Calculated properties

| formula | theory | remark | result | experimental value |
|---|---|---|---|---|
| rhombohedral CaSnO3(10-14) on an orthorhombic BiInO3(100) substrate | r²SCAN+rVV10 with HSE06 band edges | - | valence band offset E_v(CaSnO3) − E_v(BiInO3) -1.54 eV | - |
| cubic NaI(100) on a cubic CsAu(110) substrate | r²SCAN+rVV10 with HSE06 band edges | - | valence band offset E_v(NaI) − E_v(CsAu) -2.22 eV; conduction band offset E_c(NaI) − E_c(CsAu) 1.18 eV | - |
| Fm-3m LiCl(100) on R-3c InF3(10-14) | r²SCAN+rVV10 with HSE06 band edges | - | valence band offset E_v(LiCl) − E_v(InF3) 2.55 eV; conduction band offset E_c(LiCl) − E_c(InF3) 4.01 eV | - |
| tetragonal WO3(001) on a cubic CdO(100) substrate | r²SCAN+rVV10 with HSE06 band edges | - | valence band offset E_v(WO3) − E_v(CdO) -1.20 eV; conduction band offset E_c(WO3) − E_c(CdO) -0.410 eV | - |
| cubic YN(100) on a rhombohedral Ga2O3(10-11) substrate | r²SCAN+rVV10 with HSE06 band edges | - | valence band offset E_v(YN) − E_v(Ga2O3) 3.32 eV; conduction band offset E_c(YN) − E_c(Ga2O3) -0.25 eV | - |
| P-4m2 InGaAs2(112) [zincblende (110)] on P-4m2 AlInAs2(100) [zincblende (110)], fit 3 | r²SCAN+rVV10 | not checked against measurements | valence band offset E_v(InGaAs2) − E_v(AlInAs2) 0.23 eV; conduction band offset E_c(InGaAs2) − E_c(AlInAs2) -0.66 eV | - |
| rhombohedral GeTe(11-20) on a rhombohedral MoS2(0001) substrate | r²SCAN+rVV10 with HSE06 band edges | - | valence band offset E_v(GeTe) − E_v(MoS2) 0.722 eV; conduction band offset E_c(GeTe) − E_c(MoS2) 0.0164 eV | - |
| cubic CdO(100) on a tetragonal Sr2ZnN2(001) substrate | r²SCAN+rVV10 with HSE06 band edges | - | valence band offset E_v(CdO) − E_v(Sr2ZnN2) -0.70 eV; conduction band offset E_c(CdO) − E_c(Sr2ZnN2) -1.44 eV | - |
| orthorhombic Al2TiO5(010) on a cubic ZnSe(110) substrate | r²SCAN+rVV10 with HSE06 band edges | - | valence band offset E_v(Al2TiO5) − E_v(ZnSe) -2.70 eV; conduction band offset E_c(Al2TiO5) − E_c(ZnSe) -0.32 eV | - |
| Immm CsO(011) on P63/mmc BaAgSb(0001) | r²SCAN+rVV10 with HSE06 band edges | - | valence band offset E_v(CsO) − E_v(BaAgSb) -2.05 eV; conduction band offset E_c(CsO) − E_c(BaAgSb) 0.82 eV | - |
| P63/mmc Al5C3N(0001) on Pm-3m PbTiO3(100) | r²SCAN+rVV10 with HSE06 band edges | - | valence band offset E_v(Al5C3N) − E_v(PbTiO3) 1.68 eV; conduction band offset E_c(Al5C3N) − E_c(PbTiO3) 1.27 eV | - |
| Fd-3m MgAl2O4(110) on Cmce P(010) | r²SCAN+rVV10 with HSE06 band edges | - | valence band offset E_v(MgAl2O4) − E_v(P) -2.87 eV; conduction band offset E_c(MgAl2O4) − E_c(P) 4.01 eV | - |
| P63mc CdS(11-20) on C2/c Ta2O5(111) | r²SCAN+rVV10 with HSE06 band edges | - | valence band offset E_v(CdS) − E_v(Ta2O5) 1.42 eV; conduction band offset E_c(CdS) − E_c(Ta2O5) -1.07 eV | - |
| orthorhombic InGaN2(100) [wurtzite (11-20)] on a cubic KTaO3(100) substrate | r²SCAN+rVV10 with HSE06 band edges | - | valence band offset E_v(InGaN2) − E_v(KTaO3) 2.02 eV; conduction band offset E_c(InGaN2) − E_c(KTaO3) 0.186 eV | - |
| hexagonal InN(10-10) on a cubic SrTiO3(100) substrate | r²SCAN+rVV10 | this method missed its lab check | valence band offset E_v(InN) − E_v(SrTiO3) 0.43 eV; conduction band offset E_c(InN) − E_c(SrTiO3) -1.76 eV | - |
| orthorhombic Sc2S3(001) on a rhombohedral GeTe(11-20) substrate | r²SCAN+rVV10 with HSE06 band edges | - | valence band offset E_v(Sc2S3) − E_v(GeTe) -1.36 eV | - |
| hexagonal CdSe(10-10) on a cubic LaP(100) substrate | r²SCAN+rVV10 with HSE06 band edges | - | valence band offset E_v(CdSe) − E_v(LaP) -0.969 eV; conduction band offset E_c(CdSe) − E_c(LaP) 0.414 eV | - |
| tetragonal CdSnAs2(101) on a tetragonal AgAlTe2(101) substrate, coincidence cell 2 | r²SCAN+rVV10 with HSE06 band edges | this method missed its lab check | valence band offset E_v(CdSnAs2) − E_v(AgAlTe2) 0.63 eV; conduction band offset E_c(CdSnAs2) − E_c(AgAlTe2) -1.14 eV | - |
| rhombohedral RbTmO2(0001) on a cubic SrSe(100) substrate | r²SCAN+rVV10 with HSE06 band edges | 4f levels left out | valence band offset E_v(RbTmO2) − E_v(SrSe) 2.38 eV; conduction band offset E_c(RbTmO2) − E_c(SrSe) 4.56 eV | - |
| cubic HfO2(110) on a cubic TlBr(110) substrate | r²SCAN+rVV10 with HSE06 band edges | - | valence band offset E_v(HfO2) − E_v(TlBr) -0.70 eV; conduction band offset E_c(HfO2) − E_c(TlBr) 2.88 eV | - |
| cubic CuBr(100) on a tetragonal MgGeP2(001) substrate | r²SCAN+rVV10 with HSE06 band edges | this method missed its lab check | valence band offset E_v(CuBr) − E_v(MgGeP2) 0.63 eV; conduction band offset E_c(CuBr) − E_c(MgGeP2) 0.73 eV | - |
| Fm-3m CaF2(111) on P4mm PbTiO3(100), fit 2 | r²SCAN+rVV10 with HSE06 band edges | - | valence band offset E_v(CaF2) − E_v(PbTiO3) -3.67 eV; conduction band offset E_c(CaF2) − E_c(PbTiO3) 2.96 eV | - |
| cubic ZnS(110) on an orthorhombic MgTe2O5(001) substrate | r²SCAN+rVV10 with HSE06 band edges | - | valence band offset E_v(ZnS) − E_v(MgTe2O5) -0.454 eV; conduction band offset E_c(ZnS) − E_c(MgTe2O5) -0.321 eV | - |
| tetragonal CuAlSe2(110) on a cubic IrP3(110) substrate | r²SCAN+rVV10 with HSE06 band edges | - | valence band offset E_v(CuAlSe2) − E_v(IrP3) -1.61 eV; conduction band offset E_c(CuAlSe2) − E_c(IrP3) 0.00676 eV | - |
| P42/mnm SnO2(100) on Pbcm PbO(100), fit 2 | r²SCAN+rVV10 with HSE06 band edges | - | valence band offset E_v(SnO2) − E_v(PbO) -2.37 eV; conduction band offset E_c(SnO2) − E_c(PbO) -2.42 eV | - |
| orthorhombic Bi2SiO5(100) on a monoclinic BiO2(100) substrate | r²SCAN+rVV10 with HSE06 band edges | - | valence band offset E_v(Bi2SiO5) − E_v(BiO2) 0.44 eV | - |
| tetragonal CuGaS2(110) on a cubic ZnTe(110) substrate | r²SCAN+rVV10 with HSE06 band edges | - | valence band offset E_v(CuGaS2) − E_v(ZnTe) -0.156 eV; conduction band offset E_c(CuGaS2) − E_c(ZnTe) -0.00590 eV | - |
| SiC(111)B [F-43m] on a cubic BP(111)A substrate, coincidence cell 3 | r²SCAN+rVV10 | not checked against measurements | valence band offset E_v(SiC) − E_v(BP) -1.83 eV; conduction band offset E_c(SiC) − E_c(BP) -1.52 eV | - |
| cubic AlAs(100) on a tetragonal MgGeP2(001) substrate, coincidence cell 2 | r²SCAN+rVV10 with dielectric-dependent hybrid r²SCAN band edges | not checked against measurements | valence band offset E_v(AlAs) − E_v(MgGeP2) 0.09 eV; conduction band offset E_c(AlAs) − E_c(MgGeP2) 0.06 eV | - |
| orthorhombic SrCaSn(001) on a hexagonal CdSe(0001)A substrate | r²SCAN+rVV10 with HSE06 band edges | - | valence band offset E_v(SrCaSn) − E_v(CdSe) 1.86 eV; conduction band offset E_c(SrCaSn) − E_c(CdSe) 1.02 eV | - |
| F-43m NbRuSb(100) on I-4 ZnIn2Te4(100) | r²SCAN+rVV10 with HSE06 band edges | - | valence band offset E_v(NbRuSb) − E_v(ZnIn2Te4) 0.04 eV; conduction band offset E_c(NbRuSb) − E_c(ZnIn2Te4) -0.42 eV | - |
| cubic Ge(110) on a cubic ZnSe(110) substrate | HSE06 | - | valence band offset E_v(Ge) − E_v(ZnSe) 1.55 eV | the interface of Ge with ZnSe: valence band offset = 1.52 eV (Ge's edge is the higher, (110) face, crystalline Ge on ZnSe(110), photoemission) |